Pu2C3-type La2C3, (211) surface by PET-MAD → E_ads(N2, molecular) (MLIP energies and geometries) -1.58 eV